Simulation summary

When AmGe2VO7 in C2 is calculated with r²SCAN+U, the m(Am) is 5.41 μB and the m(V) is 1.53 μB. When FeCo3 in P-1 is calculated with DFT-r2SCAN, the m(Fe) is 2.96 μB. We ran r²SCAN+U on trigonal CaFePuO6 in P-31c and found that its m(Fe) is 3.96 μB and its m(Pu) is 1.29 μB. We ran DFT-r2SCAN on tetragonal Ca2NiAsN in P4/mmm and found that its m(Ni) is 0.06 μB.